Simulation summary

TiW2NbCo8 (space group #160) / GGA-PBEsol / unit cell volume (hexagonal axes) 426.6 Å³ / number of formula units Z 3
CeMnCuGe2 (space group I-4m2) / TM / cell volume V (10 atoms) 172.5 Å³
LuRh4Zn3 (space group Cmmm) / r²SCAN / unit-cell volume (Z = 2) 232.0 Å³
Co2Pt3Cu (space group #123) / r²SCAN / unit cell volume (6 atoms) 80.27 Å³
MoSiGe (space group P3212) / MS0 / volume of the conventional unit cell (9 atoms) 126.4 Å³ / volume per atom 14.05 Å³
V6Nb (space group #148) / MACE-MPA-0 (machine-learned potential) / unit cell volume (hexagonal axes) 295.7 Å³ / number of formula units Z 3
Ag2CO3 (space group C2/m) / GGA-PBEsol / volume of the conventional unit cell 302.9 Å³ / number of formula units Z 4 / volume per atom 12.62 Å³
HfTeF2 (space group P4/mmm) / GGA-PBEsol / unit-cell volume 92.11 Å³ / number of formula units Z 1